Computed values

crystal & symmetry & functional & result \\
\hline
LiCuO2 & C2/m & r2SCAN+U+rVV10 & cell volume (Z = 2) 72.72 Å³; volume per atom 9.090 Å³ \\
Na6CSe & P-6m2 & MACE-MPA-0 (machine-learned potential) & unit cell volume 186.7 Å³; number of formula units Z 1; volume per atom 23.34 Å³ \\